BiGaCr₂S₆ in P2₁/m, evaluated at temperature T = 600 K
functional: DFT (r2SCAN)
cubic-to-harmonic force ratio in percent at classical thermal displacements: 23
four-phonon percentage of the total scattering rate of heat-carrying phonons: 12
off-diagonal contribution to lattice thermal conductivity in percent: 7

lithium ytterbium tetrafluoride (LiYbF₄) in I4₁/a, evaluated at temperature T = 300 K
functional: DFT (r2SCAN)
cubic-to-harmonic force ratio in percent at classical thermal displacements: 19
four-phonon percentage of the total scattering rate of heat-carrying phonons: 6
off-diagonal contribution to lattice thermal conductivity in percent: 8

ScAuGe in F4̄3m, evaluated at temperature T = 600 K
functional: DFT (r2SCAN)
cubic-to-harmonic force ratio in percent at classical thermal displacements: 23
four-phonon percentage of the total scattering rate of heat-carrying phonons: 15
off-diagonal contribution to lattice thermal conductivity in percent: 2

Ba₂GaGeN in P2₁/m, evaluated at temperature T = 600 K
functional: r2SCAN+rVV10
cubic-to-harmonic force ratio in percent at classical thermal displacements: 29
four-phonon percentage of the total scattering rate of heat-carrying phonons: 13
off-diagonal contribution to lattice thermal conductivity in percent: 10

MgMoO4 in Cmcm, at 600 K
functional: DFT (r2SCAN)
cubic-to-harmonic force ratio in percent at classical thermal displacements: 19
four-phonon percentage of the total scattering rate of heat-carrying phonons: 13
off-diagonal contribution to lattice thermal conductivity in percent: 12

hexagonal dilithium peroxide in P6₃/mmc, evaluated at temperature T = 300 K
functional: DFT (r2SCAN)
cubic-to-harmonic force ratio in percent at classical thermal displacements: 27
four-phonon percentage of the total scattering rate of heat-carrying phonons: 18
off-diagonal contribution to lattice thermal conductivity in percent: 8

Cs₂NaMnF₆ in C2/m, evaluated at temperature T = 300 K
functional: r2SCAN+U
cubic-to-harmonic force ratio in percent at classical thermal displacements: 24
four-phonon percentage of the total scattering rate of heat-carrying phonons: 12
off-diagonal contribution to lattice thermal conductivity in percent: 23

dibismuth tritelluride (Bi₂Te₃) in R3m, evaluated at temperature T = 300 K
functional: r2SCAN+rVV10
cubic-to-harmonic force ratio in percent at classical thermal displacements: 21
four-phonon percentage of the total scattering rate of heat-carrying phonons: 8
off-diagonal contribution to lattice thermal conductivity in percent: 3